[r2SCAN+rVV10] trigonal SiTe2 (space group P-3m1): layer strain when freed = 0.0 %, layer spacing in the crystal = 6.74 Å, shortest contact between layers = 4.15 Å
[r2SCAN+rVV10] rhombohedral BaSrIrGe (space group R3m): layer strain when freed = 1.5 %, layer spacing in the crystal = 8.57 Å, shortest contact between layers = 4.99 Å
[r2SCAN+rVV10] tetragonal Ni5GaTe2 (space group I4/mmm): layer strain when freed = -1.2 %, layer spacing in the crystal = 9.72 Å, shortest contact between layers = 3.96 Å